Sr(NO3)2 (space group Pa-3) | BEEF-vdW | cell volume (Z = 4): 508.3 Å³
monoclinic Hg3NI3 (space group Pm) | AM05 | cell volume: 210.1 Å³ | number of atoms in the cell: 7 | volume per atom: 30.01 Å³